{"formula": "C₃Si₂W", "sg": "Imm2", "case": "(010) slab, 4.8 Å film", "xc": "HISS", "density of states N(E) averaged over approximately EF ± 0.2 eV [states/eV per atom]": 0.088}
{"formula": "Lu₂PdPt", "sg": "Fm-3m", "xc": "TPSS", "density of states N(E) averaged over approximately EF ± 0.2 eV [states/eV per atom]": 0.515}
{"formula": "CdPd₂Pt", "sg": "P4/mmm", "xc": "DFT-PBEsol", "density of states N(E) averaged over approximately EF ± 0.2 eV [states/eV per atom]": 0.911, "average electron speed at the Fermi level [10⁵ m/s]": 3.704, "polycrystalline shear modulus in the Voigt-Reuss-Hill approximation [GPa]": 47.78, "VRH Young's modulus [GPa]": 132.1, "second-order elastic constant C11 [GPa]": 228.8, "second-order elastic constant C12 [GPa]": 151.0}
{"formula": "In₃Te₂", "sg": "R-3m", "xc": "TASK", "density of states N(E) averaged over approximately EF ± 0.2 eV [states/eV per atom]": 0.290}
{"formula": "Ga₆InZn", "sg": "P4/mmm", "xc": "r2SCAN+D3(BJ)", "density of states N(E) averaged over approximately EF ± 0.2 eV [states/eV per atom]": 0.318}
{"formula": "ordered Fe₂Ga₀.₅Al₀.₅Sn", "sg": "Pmmm", "xc": "DFT (LDA)", "density of states N(E) averaged over approximately EF ± 0.2 eV [states/eV per atom]": 1.034, "spin polarization around the Fermi energy [%]": -6.66, "highest spin moment of any atom [μB]": 0.097}
{"formula": "CoFe₂Sn", "sg": "F-43m", "xc": "BEEF-vdW", "density of states N(E) averaged over approximately EF ± 0.2 eV [states/eV per atom]": 0.781, "average electron speed at the Fermi level [10⁵ m/s]": 3.138, "spin polarization around the Fermi energy [%]": -38.84, "polycrystalline shear modulus in the Voigt-Reuss-Hill approximation [GPa]": 59.34, "VRH Young's modulus [GPa]": 157.1, "second-order elastic constant C11 [GPa]": 185.2}
{"formula": "VMn3Se6", "sg": "R-3", "case": "-1.6% biaxial strain in the (0001) plane", "xc": "DFT-PBEsol", "density of states N(E) averaged over approximately EF ± 0.2 eV [states/eV per atom]": 0.615, "spin polarization around the Fermi energy [%]": -7.37, "highest spin moment of any atom [μB]": 2.552, "E_strained − E_unstrained [meV/atom]": 3.131, "average of the two in-plane principal stresses (tension taken as positive) [GPa]": -1.965}
{"formula": "GeTe", "sg": "Cmcm", "xc": "r2SCAN+D3(BJ)", "density of states N(E) averaged over approximately EF ± 0.2 eV [states/eV per atom]": 0.181, "average electron speed at the Fermi level [10⁵ m/s]": 5.778}
{"formula": "In₈PbSn", "sg": "C2/m", "case": "-1.6% biaxial strain in the (010) plane", "xc": "DFT-PBEsol", "density of states N(E) averaged over approximately EF ± 0.2 eV [states/eV per atom]": 0.448, "average of the two in-plane principal stresses (tension taken as positive) [GPa]": -0.778}
{"formula": "Ni5TlP", "sg": "P4/mmm", "xc": "OFR2", "density of states N(E) averaged over approximately EF ± 0.2 eV [states/eV per atom]": 0.249}
{"formula": "CaAu2AgZn2", "sg": "P-3m1", "case": "(11-20) surface, 8.9 Å film", "xc": "SG4", "remark": "doubtful", "density of states N(E) averaged over approximately EF ± 0.2 eV [states/eV per atom]": 0.426}
{"formula": "BiO₂Y₂", "sg": "I4/mmm", "case": "+2.4% biaxial strain in the (100) plane", "xc": "DFT-HSE06", "density of states N(E) averaged over approximately EF ± 0.2 eV [states/eV per atom]": 0.102, "average of the two in-plane principal stresses (tension taken as positive) [GPa]": 2.797}
{"formula": "Ir₂MoTiY", "sg": "I-4m2", "xc": "HSE03", "density of states N(E) averaged over approximately EF ± 0.2 eV [states/eV per atom]": 0.600}
{"formula": "Mg₂Ti", "sg": "P6/mmm", "xc": "DFT-HSE06", "remark": "doubtful: a missing or small moment may come from starting with too little spin, or none", "density of states N(E) averaged over approximately EF ± 0.2 eV [states/eV per atom]": 0.986, "average electron speed at the Fermi level [10⁵ m/s]": 2.759}
{"formula": "Ag7Cu2", "sg": "P-1", "case": "(100) surface, 9.3 Å film", "xc": "r2SCAN+SOC", "density of states N(E) averaged over approximately EF ± 0.2 eV [states/eV per atom]": 0.259}
{"formula": "AsAuSn", "sg": "P3m1", "xc": "LDA+SOC", "density of states N(E) averaged over approximately EF ± 0.2 eV [states/eV per atom]": 0.481, "average electron speed at the Fermi level [10⁵ m/s]": 9.225}
{"formula": "Al₂GaGeLa₂", "sg": "P-6m2", "case": "+0.5% biaxial strain in the (0001) plane", "xc": "WC", "density of states N(E) averaged over approximately EF ± 0.2 eV [states/eV per atom]": 0.446, "E_strained − E_unstrained [meV/atom]": 0.608, "average of the two in-plane principal stresses (tension taken as positive) [GPa]": 0.851}
{"formula": "Pt₈V", "case": "(110) surface slab, about 12 Å thick, with Ni for the outermost Pt", "xc": "DFT-PBEsol", "density of states N(E) averaged over approximately EF ± 0.2 eV [states/eV per atom]": 1.131, "spin polarization around the Fermi energy [%]": -2.32, "highest spin moment of any atom [μB]": 0.144}
{"formula": "Cu₅Pt₆Sb", "case": "(001) surface slab, about 12 Å thick (on the ordered crystal's own axes), with Ni for the outermost Cu", "xc": "DFT-r2SCAN", "density of states N(E) averaged over approximately EF ± 0.2 eV [states/eV per atom]": 0.656, "spin polarization around the Fermi energy [%]": -36.12, "highest spin moment of any atom [μB]": 1.133}
{"formula": "LaSc3", "sg": "P-6m2", "xc": "DFT (LDA)", "density of states N(E) averaged over approximately EF ± 0.2 eV [states/eV per atom]": 1.838, "average electron speed at the Fermi level [10⁵ m/s]": 1.875}
{"formula": "face-centered cubic wolfram", "xc": "vdW-DF-cx", "density of states N(E) averaged over approximately EF ± 0.2 eV [states/eV per atom]": 1.303, "average electron speed at the Fermi level [10⁵ m/s]": 4.720}
{"formula": "Fe₄NiPt₃", "sg": "I4/mmm", "xc": "LDA (VWN)", "density of states N(E) averaged over approximately EF ± 0.2 eV [states/eV per atom]": 0.706, "spin polarization around the Fermi energy [%]": -31.85, "highest spin moment of any atom [μB]": 2.742}
{"formula": "CuMg₃Y₃Zn₂", "sg": "P-62m", "case": "(10-10) slab, 19.2 Å film", "xc": "r2SCAN+SOC", "density of states N(E) averaged over approximately EF ± 0.2 eV [states/eV per atom]": 0.903}
{"formula": "BaYCu2Si2", "sg": "P-3m1", "case": "on the lattice of BaYCu2Ge2", "xc": "DFT (LDA)", "density of states N(E) averaged over approximately EF ± 0.2 eV [states/eV per atom]": 0.412}
{"formula": "Nb₂Pd₃Pt", "sg": "Pmm2", "xc": "vdW-DF-cx", "density of states N(E) averaged over approximately EF ± 0.2 eV [states/eV per atom]": 0.628}
{"formula": "CoMn₂Si₃", "sg": "Cmmm", "xc": "PBEsol+SOC", "remark": "not the ground state", "density of states N(E) averaged over approximately EF ± 0.2 eV [states/eV per atom]": 0.742, "highest spin moment of any atom [μB]": 1.644, "maximum absolute site-resolved orbital moment m_orb [μB]": 0.044}
{"formula": "L12 AlPt₃", "case": "-0.8% biaxial strain in the (110) plane", "xc": "vdW-DF3-opt2", "density of states N(E) averaged over approximately EF ± 0.2 eV [states/eV per atom]": 0.678, "average electron speed at the Fermi level [10⁵ m/s]": 3.902, "E_strained − E_unstrained [meV/atom]": 2.533, "average of the two in-plane principal stresses (tension taken as positive) [GPa]": -3.229}
{"formula": "Re₃Se₂Te₄", "sg": "P3m1", "xc": "DFT (LDA)", "density of states N(E) averaged over approximately EF ± 0.2 eV [states/eV per atom]": 0.934}
{"formula": "BNZr₃", "sg": "R32", "xc": "DFT-r2SCAN", "density of states N(E) averaged over approximately EF ± 0.2 eV [states/eV per atom]": 0.585}
{"formula": "Nb₆PdW", "sg": "I4/mmm", "xc": "AM05", "density of states N(E) averaged over approximately EF ± 0.2 eV [states/eV per atom]": 0.756}
{"formula": "SbSiSe", "sg": "P4/nmm", "xc": "r2SCAN+rVV10", "density of states N(E) averaged over approximately EF ± 0.2 eV [states/eV per atom]": 0.560}